First-principles data

* La6As2P3Se in P-1, #2: HISS D(E) averaged from about 0.4 eV below to about 0.4 eV above E_F 0.180 states/eV per atom
* Zn2SiO4 (301) in I-42m, #121, terminated by O (out of ZnO) over a half layer of O, Zn (out of ZnO) and Si, from the bulk band edges: DFT-HSE06 E_vac − E_VBM 9.35 eV
* Ti3SnCN in P-3m1, #164: DFT-r2SCAN interband contribution to ε_2 at 3 eV 13, interband contribution to ε_2 at 5 eV 10
* NaBa3TaO6 in R-3c, #167, at T = 600 K: DFT-r2SCAN lattice thermal conductivity along the a axis 1.9 W/mK, κ_L along b 1.9 W/mK, κ_lat (c axis) 2.0 W/mK
* RaSeCl in Immm, #71: r²SCAN + spin-orbit coupling spin splitting ΔE_VB 0.00 meV, spin-splitting coefficient α_VB 0.00 eV Å, conduction-electron spin splitting 0.00 meV, CB spin-splitting coefficient α 0.00 eV Å
* hexagonal BaAgSb(0001) on a rhombohedral Al2O3(0001) substrate: r²SCAN+rVV10 with HSE06 band edges valence band discontinuity ΔE_v (positive if higher in the film) 5.55 eV, conduction band discontinuity ΔE_c (positive if higher in the film) -2.29 eV
* melt-quenched amorphous Ta28.57O71.43, Fe_i center: DFT-HSE06 (remark: this method failed its lab check; a learned potential made the glass; the carrier often lies away from the defect) standard deviation of the (+4/+3) charge transition level above the VBM across sites 0.26 eV
* CdIn4As4S in R3m, #160, V_As center, under growth conditions most conducive to the defect, on the 3a site at (0, 0, 0.95): r²SCAN+rVV10 with HSE06 band edges (remark: further charges may be stable) formation energy at the VBM for charge state +3 1.40 eV, formation energy at the VBM for charge state +1 1.35 eV, formation energy at the VBM for charge state 0 1.81 eV
* Mg2Pd4Pt3 in C2/m, #12: DFT-r2SCAN R at λ = 450 nm 59 %, R at λ = 550 nm 62 %, R at λ = 633 nm 64 %, R at λ = 650 nm 64 %
* BiAsSe3 in R3m, #160, V_Se center, under growth conditions most conducive to the defect, on the 3a site at (0, 0, 0.82): r²SCAN+rVV10 with HSE06 band edges (remark: further charges may be stable) formation energy with the Fermi level at midgap 0.03 eV
* anti-CdCl2-type Cs2O, holes: r²SCAN + spin-orbit coupling 900 K Seebeck coefficient when doped to 1e+18 carriers per cubic centimeter 869 μV/K, 900 K Seebeck coefficient when doped to 1e+19 carriers per cubic centimeter 673 μV/K, 900 K Seebeck coefficient when doped to 1e+20 carriers per cubic centimeter 474 μV/K, 900 K Seebeck coefficient when doped to 1e+21 carriers per cubic centimeter 279 μV/K
* ordered InTe0.75Se0.25 in P2/c, #13: r²SCAN+rVV10 Fermi-level DOS including spin-orbit effects 0.47 per eV per atom
* HgPdS2 in C2/c, #15: r²SCAN+rVV10 distance to the convex hull 66 meV/atom, cohesive energy (E_coh) 3.12 eV atom⁻¹, density ρ 6.49 g/cm3, formation energy with SOC -0.294 eV atom⁻¹
* Ag4HgGe2S7 in Cc, Ag vacancy, site 4a at 0.21 0.31 0.07, in the growth that favours it most: r²SCAN with HSE06 band edges formation energy with the Fermi level at midgap 0.37 eV
* Ba4Rh3O10 in P2_1/c, #14: DFT-r2SCAN bulk modulus 101 GPa
* BaCaVF6 in P-31c, #163: r²SCAN+U shifted to the HSE06 gap energy at which direct absorption first reaches 1 per micrometre 5.23 eV, calculated E_onset − E_g 1.96 eV, energy at which direct absorption first reaches 10 per micrometre 9.20 eV, optical absorption coefficient for vertical transitions at a wavelength of 589 nm 0.00 per μm, maximum theoretical PV efficiency for a 0.5-micrometer-thick absorber (direct absorption only) 0.0 %
* Ba2Cu2ZrS5 in C2/m, at 300 K: DFT-r2SCAN grain-interior phonon thermal conductivity parallel to a at 100 nm grain size 1.2 W/mK, phonon thermal conductivity in the b direction inside one 100 nm grain 2.5 W/mK, c-axis lattice thermal conductivity of a single 100 nm grain 1.1 W/mK
* YAgS2 (001) in P-42_1m, #113, 12.2 Å thick film: DFT-PBEsol E_vac − E_VBM 5.48 eV
* Rb2K2F5 in Cmce: DFT-r2SCAN Curie temp. 16 K, T_MFA 195 K, paramagnetic Curie–Weiss temperature 195 K, magnon band width 794 meV
* CuGa2PSe2 in I-4m2, #119: DFT-r2SCAN heat of formation -0.55 eV atom⁻¹
* MgZn6Se5Te2 in R3m, #160, (0001) biaxial strain, ε = +1.6%: DFT-PBEsol cell volume per atom 25.0 Å3/atom
* Ca8Pd2Bi in C2/m, #12: DFT-r2SCAN ε_1 at 633 nm -5.6, imaginary part of the dielectric function at 633 nm 8.8
* orthorhombic Sb2Se3(100) contacted by body-centered cubic Ta(110): r²SCAN+rVV10 with HSE06 band edges (remark: this method failed a lab check: a barrier's change between two metals on one substrate) n-type barrier height 0.65 eV, p-type barrier height 0.69 eV
* In2SiTe6 in C2/c, #15: r²SCAN+rVV10 cell volume per atom 37.4 Å3/atom